monoclinic PdSb₄ [#14], Sb-121 Mossbauer data | r²SCAN+rVV10 | site-averaged isomer shift δIS (rel. to InSb) -1.94 mm/s